First-principles data

formula, symmetry, case, method, remark, highest phonon wavenumber at q = 0 (without LO–TO splitting) [cm-1]
Mn2CrTaO6, R3, -, r2SCAN+U, without LO-TO splitting, 795
ordered LaP₀.₂₅As₀.₂₅Sb₀.₅, P2/m, -0.5% [001] uniaxial strain, DFT-r2SCAN, without LO-TO splitting, 205
CH₅NO₂, Pc, at p = 1 GPa, PET-MAD-S 1.6+D3(BJ) (machine-learned potential), without LO-TO splitting, 3264
TaMo₆, R3̄m, "+2% (0001) biaxial strain, out-of-plane dimension fixed", EAM (force field), without LO-TO splitting, 237
Au₂CuSn, R3m, biaxially strained by -1.5% in the (101̄0) plane, DFT-r2SCAN, without LO-TO splitting, 179
CsRbGeCl₄, I4mm, +1% [110] uniaxial strain, DFT-PBEsol, without LO-TO splitting, 202
CaGa₄O₇, C2/c, -, DFT-r2SCAN, without LO-TO splitting, 805
MgAlF6, Fm-3m, -, DFT-r2SCAN, without LO-TO splitting, 623
PdAuZn, I4mm, +2.25% biaxial strain in the (001) plane, DFT-HSE06, without LO-TO splitting, 172
Li₂HgSiSe₂Te₂, Fmm2, +3.6% [010]/[100] shear strain, DFT-HSE06, without LO-TO splitting, 413
chalcopyrite CuBSe2, I-42d, -3% uniaxial strain along [001], DFT-r2SCAN, without LO-TO splitting, 591
CoPd₅, P6̄2m, -, SevenNet-0 (machine-learned potential), without LO-TO splitting, 186
ScNbPd₂Sn₂, Pmn2₁, -, DFT-r2SCAN, without LO-TO splitting, 246
Sc₂GeS, P6₃/mmc, -, DFT-PBEsol, without LO-TO splitting, 312
TiMo8, I4/mmm, -, PET-OMat-S (machine-learned potential), without LO-TO splitting, 269
CdBe4S2Se3, Imm2, +3% uniaxial strain along [010], DFT-r2SCAN, without LO-TO splitting, 585
LaTiO₂N, I2₁2₁2₁, -, DFT-r2SCAN, without LO-TO splitting, 859
MgMo₂O₄, Fd3̄m, -, r2SCAN+U+rVV10, without LO-TO splitting, 624
Hf₃ZrTi₂Au₃Cu₃, Cmm2, +2.4% [001] uniaxial strain, DFT-PBEsol, without LO-TO splitting, 251
δ-Pd₂Al₃, -, -, optB88-vdW, without LO-TO splitting, 318
K₂C₃O₃N₃H, Cmcm, -, DFT-r2SCAN, without LO-TO splitting, 3355
ordered Ga₀.₈Al₀.₂P₀.₂As₀.₈, R3m, "-2.25% (0001) biaxial strain, out-of-plane dimension fixed", DFT-PBEsol, without LO-TO splitting, 446
Ba₃Mn₂TiO₉, P6₃/mmc, -, r2SCAN+U, without LO-TO splitting, 745
Ca₂La₄CoNi₃, Cm, biaxially strained by +1% in the (001) plane, PET-OMat-S (machine-learned potential), without LO-TO splitting, 157